Simulation summary

| compound | symmetry | case | method | adsorption energy of CO on a metal or metalloid ion [eV] | adsorption energy of H2O on a metal or metalloid ion [eV] | adsorption energy of CO on a metal or metalloid ion less that of H2O [eV] |
|---|---|---|---|---|---|---|
| V2HfO6(110) | Pbcn, #60 | on: cation | r2SCAN+U | -0.71 | -1.31 | 0.60 |